First-principles data

BiCaO3 (C2/c) by r²SCAN shifted to the HSE06 gap => refractive index at long wavelengths 2.38, electronic permittivity 5.64, refractive index at 589 nm 2.94, birefringence at long wavelengths 0.100, birefringence at 589 nm 0.302, onset of direct absorption at 1 per μm 2.25 eV
C4H4BaO6 (P212121) by r²SCAN+rVV10 shifted to the HSE06 gap => refractive index at long wavelengths 1.66, electronic permittivity 2.75, refractive index at 589 nm 1.67, birefringence at long wavelengths 0.063, birefringence at 589 nm 0.067, Abbe number 62
C16H26FeSe2Si2 (P-1) by r²SCAN+rVV10 shifted to the HSE06 gap => refractive index at long wavelengths 1.72, electronic permittivity 2.97, refractive index at 589 nm 1.75, birefringence at long wavelengths 0.133, birefringence at 589 nm 0.150, Abbe number 41
Co3Cu2O8 (P-1) by r²SCAN+U shifted to the HSE06 gap => refractive index at long wavelengths 3.89, electronic permittivity 15.1, refractive index at 589 nm 2.95, birefringence at long wavelengths 0.811, birefringence at 589 nm 0.206, onset of direct absorption at 1 per μm 0.79 eV
Br2Pb2Se (R-3m) by r²SCAN shifted to the HSE06 gap + SOC => refractive index at long wavelengths 2.88, electronic permittivity 8.32, refractive index at 589 nm 3.41, birefringence at long wavelengths 0.137, birefringence at 589 nm 0.200, onset of direct absorption at 1 per μm 1.59 eV
LiNp4O12 (P-1) by r²SCAN shifted to the HSE06 gap => refractive index at long wavelengths 2.09, electronic permittivity 4.37, refractive index at 589 nm 2.16, birefringence at long wavelengths 0.114, birefringence at 589 nm 0.132, Abbe number 20
AgBiCsRb (Ama2) by r²SCAN shifted to the HSE06 gap + SOC => refractive index at long wavelengths 2.79, electronic permittivity 7.81, refractive index at 589 nm 3.63, birefringence at long wavelengths 0.499, birefringence at 589 nm 1.398, onset of direct absorption at 1 per μm 1.54 eV
NaO3Os (Pnma) by r²SCAN shifted to the HSE06 gap => refractive index at long wavelengths 3.28, electronic permittivity 10.8, refractive index at 589 nm 5.49, birefringence at long wavelengths 0.041, birefringence at 589 nm 0.274, onset of direct absorption at 1 per μm 1.98 eV